Calculated properties

formula & case & theory & remark & vertical CTL (-1 → 0) vs. VBM [eV] & unrelaxed charge transition level, energy below E_CBM, -1 → 0 in the -1 geometry [eV] \\
\hline
melt-quenched amorphous Si₄₀N₄₀O₂₀ & Cu_Si, mean over sites & HSE06 hybrid DFT & this method missed its lab check in oxides; a learned potential made the glass; only 3 of 6 sites gave a value & 0.40 & 4.45 \\